crystal, space group, method, cell volume V (6 atoms) [Å³]
Bi1 In1 Sc1, "P4/nmm, #129", GGA-PBEsol, 155.3